r²SCAN+rVV10 predicts that GeAsS in #52 (600 K) has a wavenumber below which modes carry 50% of the heat in a polycrystal with 100 nm grains of 46 cm-1 and a wavenumber below which modes carry 90% of the heat in a polycrystal with 100 nm grains of 105 cm-1.
r²SCAN predicts that Na3Th2NpN6 in #12 has a me* of 33.00 m_0.
r²SCAN+rVV10 gives CuFeBr2I2 in #1 (ε_biax = -1% in the (001) plane) a highest spin magnetic moment among all atomic sites of 3.712 μ_B, a total energy per atom referenced to zero strain of 0.346 meV per atom and a mean biaxial stress (tension positive) of -0.177 GPa.
GGA-PBEsol predicts that Fe2Co2Al in #166 has a bulk modulus B0 of 199 GPa.
r²SCAN+U predicts that TlMoF4 in C2/c has a density ρ of 6.33 g/cm³ and an E_compound − E_competing phases of -13 meV per atom.
r²SCAN+U+rVV10 and HSE06 gives CoC4O4·4H2O in #15 an electronic contribution to the dielectric constant of 2.63, a lattice contribution to the static dielectric constant of 3.59, a refractive index n of 1.62, a birefringence Δn of 0.266, a reflectance R (hν < Eg) of 0.056 and a high-frequency polarizability α∞ of 16.0 Å³ per formula unit.
r²SCAN+rVV10 predicts that PtSeS in #12 (600 K) has a frequency at which the normalised accumulated lattice thermal conductivity reaches 50% of 63 cm-1 and a frequency at which the normalised accumulated lattice thermal conductivity reaches 90% of 121 cm-1.
r²SCAN+rVV10 shifted to the HSE06 gap predicts that LiBe2AlTe4 in #121 has a photon energy at which the direct absorption coefficient reaches 1 μm⁻¹ of 3.55 eV, a theoretical absorption onset relative to the band gap of 0.72 eV, a photon energy at which the direct absorption coefficient reaches 10 μm⁻¹ of 3.91 eV, a direct-transition absorption coefficient α(589 nm) of 0.00 per μm and a limiting efficiency of a 0.5-micrometre-thick solar cell based on the direct absorption spectrum of 1.5 %.
PET-OMAD-S (machine-learned potential) gives In2AlGaAs2Sb2 in #6 (ε_biax = +3% in the (001) plane) a wavenumber of the lowest-lying optical phonon at the Brillouin zone centre (negative if imaginary) of 43.51 cm-1.
r²SCAN predicts that LiPaPN in #129 has a volume of 16 Å3/atom.
r²SCAN gives Ag4ZrF10 in #87 a logarithmic derivative of the magnetic moment with respect to volume of 0.11 and a bulk modulus (K) of 87.6 GPa.
SevenNet-l3i5 (machine-learned potential) predicts that Pb2CdSnTe4 in R3m (-1% uniaxial strain along [0001]) has a total energy per atom referenced to zero strain of 0.369 meV per atom and a uniaxial normal stress (compression negative) of -0.356 GPa.
r²SCAN+rVV10 with HSE06 band edges gives monolayer MgAl2Se4 stacked on monolayer BiOBr (remark: this method failed a lab check: barrier for holes) a valence band offset of BiOBr with respect to MgAl2Se4 of -2.61 eV.
r²SCAN predicts that YIn4 in Imma has an interband contribution to ε2 at 0.5 eV of 141, an interband contribution to ε2 at 0.75 eV of 114, an interband contribution to ε2 at 1 eV of 69, an interband contribution to ε2 at 1.25 eV of 50, an interband contribution to ε2 at 1.5 eV of 45 and an interband contribution to ε2 at 2 eV of 29.
r²SCAN+U predicts that Sr6InCr(BO3)6 in #148 has an EFG Vzz (Sr) of -5.36 ×10²¹ V/m², a quadrupole asymmetry parameter for strontium of 0.58, an abs(CQ) for Sr of 39.5 MHz, a highest zero-field quadrupole resonance frequency of the Sr nuclei of 6.41 MHz, an EFG Vzz (In) of -3.59 ×10²¹ V/m² and a quadrupole asymmetry parameter for indium of 0.00.
HSE gives Ta9O21(PO4) in I-4 a theoretical bandgap of 4.3 eV.
r²SCAN gives a (110) film of TiCo2Si (about 8 Å thick) a DOS within ~0.2 eV of EF of 0.408 states/eV per atom and a spin polarization near the Fermi level of 12.90 %.
HSE predicts that a Co-for-Hf substitution in Al0.25Hf0.125O0.625 glass (mean across sites) (remark: this method missed its lab check; a learned potential made the glass) has a vertical transition level (0 → -1) relative to the valence band maximum of 2.51 eV, a vertical CTL (0 → -1) depth from the CBM of 3.21 eV, a vertical transition level (-1 → -2) relative to the valence band maximum of 3.63 eV, a vertical CTL (-1 → -2) depth from the CBM of 2.10 eV, a vertical transition level (-2 → -1) relative to the valence band maximum of 1.21 eV and a vertical CTL (-2 → -1) depth from the CBM of 4.52 eV.
r²SCAN gives TiNbCu2Ge4 in #99 a plasma energy of 2.95 eV, an RMS Fermi velocity of 5.01 ×10⁵ m/s, a ρλ of 29.7 ×10⁻¹⁶ Ω m², a smallest principal plasma frequency of 1.59 eV, a max. plasma freq. of 3.43 eV and a ρλ product along the best axis of 22.2 ×10⁻¹⁶ Ω m².
r²SCAN with HSE06 band edges gives a F-for-O substitution in NaBS2O8 in #13 (4g site at (0.16, 0.15, 0.99), under growth conditions most favorable to the defect) a formation energy with the Fermi level at midgap of 1.55 eV.
r²SCAN gives Zr6TaNb2C2N7 in #166 a volume of 12 Å3/atom.
r²SCAN gives RbPO3 in #62 (remark: has imaginary modes) an electronic contribution to the dielectric constant of 2.22, a refractive index n of 1.49, a birefringence Δn of 0.017, a reflectance R (hν < Eg) of 0.039, a high-frequency polarizability α∞ of 6.09 Å³ per formula unit and a wavenumber of the highest-lying longitudinal polar phonon of 1316 cm-1.
r²SCAN+U gives K2UCl4F2 in P-1 an effective density of states for holes at T = 300 K of 7.8e+20 per cm³, an energy separation to the next valence band of the same spin of 0.12 eV and an absolute energy difference between the majority- and minority-spin VBMs of 1.58 eV.
r²SCAN+SOC gives NiPd4 in #139 a m_orb(Ni) for M ∥ c of 0.071 μ_B and an orbital magnetic moment of nickel with spins along the a axis of 0.067 μ_B.